compound & symmetry & method & magnetic moment [μB per formula unit] \\
\hline
ThFe2Si2 & I4/mmm & DFT (r2SCAN) & 0.00 \\